Calculated properties

Crystal & Symmetry & Method & Net magnetic moment [μB/formula unit] \\
\hline
Ba2LuSbO6 & Fm-3m & HSE06 & 0.00 \\